At the r2SCAN level, Ti7WN8 (space group #225) shows an imaginary part of the interband dielectric function at 0.5 eV of 139, an imaginary part of the interband dielectric function at 0.75 eV of 39, an imaginary part of the interband dielectric function at 1 eV of 17, an imaginary part of the interband dielectric function at 1.25 eV of 11, an imaginary part of the interband dielectric function at 1.5 eV of 7.3 and an imaginary part of the interband dielectric function at 2 eV of 3.0.
At the r2SCAN level, LaAu2Sb (space group #59) shows an imaginary part of the interband dielectric function at 3 eV of 14 and an imaginary part of the interband dielectric function at 5 eV of 8.2.
According to r2SCAN, Nb4AuC2As (space group #187) has an imaginary part of the interband dielectric function at 0.5 eV of 49, an imaginary part of the interband dielectric function at 0.75 eV of 55, an imaginary part of the interband dielectric function at 1 eV of 52, an imaginary part of the interband dielectric function at 1.25 eV of 44, an imaginary part of the interband dielectric function at 1.5 eV of 33 and an imaginary part of the interband dielectric function at 2 eV of 18.
According to r2SCAN, Ca3Ni4Al2 (space group #12) has an imaginary part of the interband dielectric function at 0.5 eV of 71, an imaginary part of the interband dielectric function at 0.75 eV of 37, an imaginary part of the interband dielectric function at 1 eV of 19, an imaginary part of the interband dielectric function at 1.25 eV of 15, an imaginary part of the interband dielectric function at 1.5 eV of 16 and an imaginary part of the interband dielectric function at 2 eV of 13.
According to r2SCAN, La8CoNiIr2 (space group Cmmm) has an imaginary part of the interband dielectric function at 0.5 eV of 45, an imaginary part of the interband dielectric function at 0.75 eV of 31, an imaginary part of the interband dielectric function at 1 eV of 25, an imaginary part of the interband dielectric function at 1.25 eV of 31, an imaginary part of the interband dielectric function at 1.5 eV of 31 and an imaginary part of the interband dielectric function at 2 eV of 16.
According to r2SCAN+rVV10, BaScSb (space group #139) has an imaginary part of the interband dielectric function at 0.5 eV of 19, an imaginary part of the interband dielectric function at 0.75 eV of 16, an imaginary part of the interband dielectric function at 1 eV of 11, an imaginary part of the interband dielectric function at 1.25 eV of 8.1, an imaginary part of the interband dielectric function at 1.5 eV of 6.4 and an imaginary part of the interband dielectric function at 2 eV of 8.3.
According to r2SCAN, VTc (space group #221) has an imaginary part of the interband dielectric function at 3 eV of 32 and an imaginary part of the interband dielectric function at 5 eV of 15.
At the r2SCAN level, Sc2Pd2Ga (space group C2/c) shows an imaginary part of the interband dielectric function at 0.5 eV of 92, an imaginary part of the interband dielectric function at 0.75 eV of 60, an imaginary part of the interband dielectric function at 1 eV of 40, an imaginary part of the interband dielectric function at 1.25 eV of 31, an imaginary part of the interband dielectric function at 1.5 eV of 22 and an imaginary part of the interband dielectric function at 2 eV of 14.
According to r2SCAN, BaMg2Ni (space group #63) has an imaginary part of the interband dielectric function at 0.5 eV of 60, an imaginary part of the interband dielectric function at 0.75 eV of 43, an imaginary part of the interband dielectric function at 1 eV of 27, an imaginary part of the interband dielectric function at 1.25 eV of 23, an imaginary part of the interband dielectric function at 1.5 eV of 17 and an imaginary part of the interband dielectric function at 2 eV of 15.
According to r2SCAN, CrPt2Au (space group #123) has an imaginary part of the interband dielectric function at 3 eV of 15 and an imaginary part of the interband dielectric function at 5 eV of 6.9.
According to r2SCAN, Hf6Sn2Si (space group P-62m) has an imaginary part of the interband dielectric function at 3 eV of 11 and an imaginary part of the interband dielectric function at 5 eV of 8.1.
At the r2SCAN level, AuAs3 (space group #25) shows an imaginary part of the interband dielectric function at 0.5 eV of 74, an imaginary part of the interband dielectric function at 0.75 eV of 78, an imaginary part of the interband dielectric function at 1 eV of 58, an imaginary part of the interband dielectric function at 1.25 eV of 30, an imaginary part of the interband dielectric function at 1.5 eV of 21 and an imaginary part of the interband dielectric function at 2 eV of 22.
According to r2SCAN, Ir3Zn8 (space group #12) has an imaginary part of the interband dielectric function at 0.5 eV of 43, an imaginary part of the interband dielectric function at 0.75 eV of 27, an imaginary part of the interband dielectric function at 1 eV of 22, an imaginary part of the interband dielectric function at 1.25 eV of 21, an imaginary part of the interband dielectric function at 1.5 eV of 18 and an imaginary part of the interband dielectric function at 2 eV of 18.
According to r2SCAN, CaPtAuIn2 (space group P4/nmm) has an imaginary part of the interband dielectric function at 3 eV of 5.2 and an imaginary part of the interband dielectric function at 5 eV of 5.2.
At the r2SCAN level, Rh2ZnGe (space group Fm-3m) shows an imaginary part of the interband dielectric function at 0.5 eV of 9.1, an imaginary part of the interband dielectric function at 0.75 eV of 17, an imaginary part of the interband dielectric function at 1 eV of 23, an imaginary part of the interband dielectric function at 1.25 eV of 22, an imaginary part of the interband dielectric function at 1.5 eV of 17 and an imaginary part of the interband dielectric function at 2 eV of 17.
At the r2SCAN level, SrCaAg2 (space group #123) shows an imaginary part of the interband dielectric function at 0.5 eV of 20, an imaginary part of the interband dielectric function at 0.75 eV of 4.9, an imaginary part of the interband dielectric function at 1 eV of 3.5, an imaginary part of the interband dielectric function at 1.25 eV of 4.1, an imaginary part of the interband dielectric function at 1.5 eV of 5.7 and an imaginary part of the interband dielectric function at 2 eV of 9.0.
At the r2SCAN level, ZnGa8Al2 (space group #123) shows an imaginary part of the interband dielectric function at 3 eV of 4.7 and an imaginary part of the interband dielectric function at 5 eV of 0.87.
According to r2SCAN, CrRuPt2 (space group #123) has an imaginary part of the interband dielectric function at 0.5 eV of 98, an imaginary part of the interband dielectric function at 0.75 eV of 64, an imaginary part of the interband dielectric function at 1 eV of 46, an imaginary part of the interband dielectric function at 1.25 eV of 42, an imaginary part of the interband dielectric function at 1.5 eV of 36 and an imaginary part of the interband dielectric function at 2 eV of 31.
According to r2SCAN, TiNbNi2 (space group #123) has an imaginary part of the interband dielectric function at 3 eV of 23 and an imaginary part of the interband dielectric function at 5 eV of 14.
According to r2SCAN, BaYB12 (space group Fm-3m) has an imaginary part of the interband dielectric function at 3 eV of 4.1 and an imaginary part of the interband dielectric function at 5 eV of 8.8.
At the r2SCAN level, Y2NiPdAl4 (space group #38) shows an imaginary part of the interband dielectric function at 0.5 eV of 38, an imaginary part of the interband dielectric function at 0.75 eV of 26, an imaginary part of the interband dielectric function at 1 eV of 17, an imaginary part of the interband dielectric function at 1.25 eV of 28, an imaginary part of the interband dielectric function at 1.5 eV of 31 and an imaginary part of the interband dielectric function at 2 eV of 18.
At the r2SCAN level, Ba2Pd5Ga4 (space group Fmmm) shows an imaginary part of the interband dielectric function at 3 eV of 7.7 and an imaginary part of the interband dielectric function at 5 eV of 5.4.
According to r2SCAN, LiEuAsS3 (space group P21/c) has an imaginary part of the interband dielectric function at 0.5 eV of 5.7, an imaginary part of the interband dielectric function at 0.75 eV of 4.6, an imaginary part of the interband dielectric function at 1 eV of 3.4, an imaginary part of the interband dielectric function at 1.25 eV of 2.1, an imaginary part of the interband dielectric function at 1.5 eV of 1.6 and an imaginary part of the interband dielectric function at 2 eV of 1.2.
According to r2SCAN, NiPd2S2 (space group #72) has an imaginary part of the interband dielectric function at 0.5 eV of 55, an imaginary part of the interband dielectric function at 0.75 eV of 47, an imaginary part of the interband dielectric function at 1 eV of 42, an imaginary part of the interband dielectric function at 1.25 eV of 25, an imaginary part of the interband dielectric function at 1.5 eV of 21 and an imaginary part of the interband dielectric function at 2 eV of 19.
At the r2SCAN level, Sr2PdGe (space group Amm2) shows an imaginary part of the interband dielectric function at 0.5 eV of 9.9, an imaginary part of the interband dielectric function at 0.75 eV of 6.7, an imaginary part of the interband dielectric function at 1 eV of 7.3, an imaginary part of the interband dielectric function at 1.25 eV of 15, an imaginary part of the interband dielectric function at 1.5 eV of 20 and an imaginary part of the interband dielectric function at 2 eV of 12.
According to r2SCAN, ZrPd14In (space group #123) has an imaginary part of the interband dielectric function at 0.5 eV of 79, an imaginary part of the interband dielectric function at 0.75 eV of 64, an imaginary part of the interband dielectric function at 1 eV of 47, an imaginary part of the interband dielectric function at 1.25 eV of 32, an imaginary part of the interband dielectric function at 1.5 eV of 29 and an imaginary part of the interband dielectric function at 2 eV of 21.
According to r2SCAN, Sc6RhAs2 (space group #189) has an imaginary part of the interband dielectric function at 0.5 eV of 47, an imaginary part of the interband dielectric function at 0.75 eV of 40, an imaginary part of the interband dielectric function at 1 eV of 27, an imaginary part of the interband dielectric function at 1.25 eV of 27, an imaginary part of the interband dielectric function at 1.5 eV of 24 and an imaginary part of the interband dielectric function at 2 eV of 11.
At the r2SCAN+rVV10 level, TeSe (space group #139) shows an imaginary part of the interband dielectric function at 0.5 eV of 56, an imaginary part of the interband dielectric function at 0.75 eV of 31, an imaginary part of the interband dielectric function at 1 eV of 30, an imaginary part of the interband dielectric function at 1.25 eV of 43, an imaginary part of the interband dielectric function at 1.5 eV of 38 and an imaginary part of the interband dielectric function at 2 eV of 14.
According to r2SCAN, Ta2FePd (space group #123) has an imaginary part of the interband dielectric function at 0.5 eV of 71, an imaginary part of the interband dielectric function at 0.75 eV of 64, an imaginary part of the interband dielectric function at 1 eV of 51, an imaginary part of the interband dielectric function at 1.25 eV of 44, an imaginary part of the interband dielectric function at 1.5 eV of 34 and an imaginary part of the interband dielectric function at 2 eV of 18.
According to r2SCAN+rVV10, In4Sb3P (space group #25) has an imaginary part of the interband dielectric function at 0.5 eV of 2.1, an imaginary part of the interband dielectric function at 0.75 eV of 2.3, an imaginary part of the interband dielectric function at 1 eV of 2.5, an imaginary part of the interband dielectric function at 1.25 eV of 2.6, an imaginary part of the interband dielectric function at 1.5 eV of 3.9 and an imaginary part of the interband dielectric function at 2 eV of 12.
At the r2SCAN level, Sc2PdZn (space group #123) shows an imaginary part of the interband dielectric function at 0.5 eV of 56, an imaginary part of the interband dielectric function at 0.75 eV of 18, an imaginary part of the interband dielectric function at 1 eV of 18, an imaginary part of the interband dielectric function at 1.25 eV of 15, an imaginary part of the interband dielectric function at 1.5 eV of 14 and an imaginary part of the interband dielectric function at 2 eV of 9.3.
At the r2SCAN level, Pt9AgIn2 (space group #123) shows an imaginary part of the interband dielectric function at 0.5 eV of 88, an imaginary part of the interband dielectric function at 0.75 eV of 57, an imaginary part of the interband dielectric function at 1 eV of 46, an imaginary part of the interband dielectric function at 1.25 eV of 33, an imaginary part of the interband dielectric function at 1.5 eV of 31 and an imaginary part of the interband dielectric function at 2 eV of 26.